DFT results

crystal & space group & method & ρλ along the worst axis [×10⁻¹⁶ Ω m²] \\
\hline
CoIn$_{5}$Sr & P4/mmm, no. 123 & r²SCAN & 27.9 \\
BaIrSn$_{2}$ & Cmcm, no. 63 & r²SCAN & 33.6 \\